Computed values

Formula, Space group, Method, Result
monoclinic Fe2 Li3 O5, "C2/m, no. 12", r²SCAN, volume of the unit cell 339.6 Å³; number of formula units Z 4
trigonal Ca2 F3 P1 Sn1, "P-3m1, no. 164", r²SCAN, volume of the unit cell (Z = 4) 506.2 Å³